First-principles data

Q: What does GGA-PBEsol give for the (11-20) face of Ga4AlPSb4 (R3m) (8.5 Å thick)?
A: The surface energy is 0.53 J/m².